- Na2FeS2 (space group No. 72), double counting: following, kelvin: 600: PBEsol+DMFT at 600 K magnetic-ion contribution to the states at the poorer edge of that gap 79 %
- thortveitite-type Mn2As2O7: PBEsol+DMFT at 600 K magnetic-ion contribution to the states at the poorer edge of that gap 0.0 %